compound; space group; functional; result
Na2YGaCl6; R3; r²SCAN+rVV10; "hole mass (in the ab plane) 3.2 m_e; hole mass (along c) 5.4 m_e"
monoclinic Sr4Se3S; P2/c; r²SCAN+rVV10; "hole mass (at 16° from a) 0.86 m_e; hole mass (at 16° from the normal to the ab plane) 0.88 m_e; hole mass (along b) 0.89 m_e"